First-principles data

We ran r2SCAN+rVV10 on rhombohedral Al1 Bi2 Ga1 (R3m) (remark: may be too low, without LO-TO splitting) and found that its maximum phonon frequency is 307 cm^-1.
We ran r2SCAN+rVV10 on triclinic Ag2 Ba1 Ge1 Se1 Te3 (P1) (remark: may be too low, without LO-TO splitting) and found that its maximum phonon frequency is 266 cm^-1.
When rhombohedral Au1 Ir1 S2 (R-3m) is calculated with r2SCAN, the maximum phonon frequency is 459 cm^-1, the centroid of the phonon DOS is 240 cm^-1, the Debye temperature from the mean lattice vibrational frequency is 460 K, the largest gap in the phonon spectrum is 99 cm^-1, the vibrational energy at 0 K is 44.6 meV atom⁻¹ and the specific heat at constant volume at 298 K is 0.192 J/(g K).
We ran r2SCAN on CuMg2(AsO4)2 (P-1) and found that its maximum phonon frequency is 941 cm^-1, its maximum ω_LO(Γ) is 936 cm^-1, its centroid of the phonon DOS is 413 cm^-1, its Debye temperature from the mean lattice vibrational frequency is 792 K, its largest gap in the phonon spectrum is 164 cm^-1 and its vibrational energy at 0 K is 76.8 meV atom⁻¹.
We ran r2SCAN on Co2Si (Pnma) and found that its maximum phonon frequency is 425 cm^-1, its centroid of the phonon DOS is 258 cm^-1, its Debye temperature from the mean lattice vibrational frequency is 496 K, its largest gap in the phonon spectrum is 44 cm^-1, its vibrational energy at 0 K is 48.1 meV atom⁻¹ and its specific heat at constant volume at 298 K is 0.446 J/(g K).
When orthorhombic Ca1 S4 Y2 (Pnma) is calculated with r2SCAN, the maximum phonon frequency is 353 cm^-1, the maximum ω_LO(Γ) is 353 cm^-1, the centroid of the phonon DOS is 194 cm^-1, the Debye temperature from the mean lattice vibrational frequency is 373 K, the largest gap in the phonon spectrum is 0 cm^-1 and the vibrational energy at 0 K is 36.1 meV atom⁻¹.
We ran r2SCAN on YCr2Si2 (I4/mmm) and found that its maximum phonon frequency is 439 cm^-1, its centroid of the phonon DOS is 237 cm^-1, its Debye temperature from the mean lattice vibrational frequency is 455 K, its largest gap in the phonon spectrum is 45 cm^-1, its vibrational energy at 0 K is 44.1 meV atom⁻¹ and its specific heat at constant volume at 298 K is 0.444 J/(g K).
We ran r2SCAN+rVV10 on Ca2SnI6 (P-31m) and found that its maximum phonon frequency is 208 cm^-1, its maximum ω_LO(Γ) is 206 cm^-1, its centroid of the phonon DOS is 92 cm^-1, its Debye temperature from the mean lattice vibrational frequency is 177 K, its largest gap in the phonon spectrum is 41 cm^-1 and its vibrational energy at 0 K is 17.2 meV atom⁻¹.
We ran r2SCAN+U on monoclinic Cl2 Ni3 O10 Se4 (C2/m) and found that its maximum phonon frequency is 908 cm^-1, its maximum ω_LO(Γ) is 905 cm^-1, its centroid of the phonon DOS is 331 cm^-1, its Debye temperature from the mean lattice vibrational frequency is 635 K, its largest gap in the phonon spectrum is 69 cm^-1 and its vibrational energy at 0 K is 61.5 meV atom⁻¹.
When orthorhombic Cd2 S1 Se2 Zn1 (Cmc21) is calculated with r2SCAN+rVV10, the maximum phonon frequency is 322 cm^-1, the maximum ω_LO(Γ) is 322 cm^-1, the centroid of the phonon DOS is 152 cm^-1, the Debye temperature from the mean lattice vibrational frequency is 291 K, the largest gap in the phonon spectrum is 38 cm^-1 and the vibrational energy at 0 K is 28.2 meV atom⁻¹.
When Bi2TeO6 (P21/c) is calculated with r2SCAN, the maximum phonon frequency is 702 cm^-1, the maximum ω_LO(Γ) is 702 cm^-1, the centroid of the phonon DOS is 338 cm^-1, the Debye temperature from the mean lattice vibrational frequency is 648 K, the largest gap in the phonon spectrum is 11 cm^-1 and the vibrational energy at 0 K is 62.8 meV atom⁻¹.
We ran r2SCAN on Ca2SeS (P4/mmm) and found that its maximum phonon frequency is 312 cm^-1, its maximum ω_LO(Γ) is 312 cm^-1, its centroid of the phonon DOS is 174 cm^-1, its Debye temperature from the mean lattice vibrational frequency is 333 K, its largest gap in the phonon spectrum is 0 cm^-1 and its vibrational energy at 0 K is 32.3 meV atom⁻¹.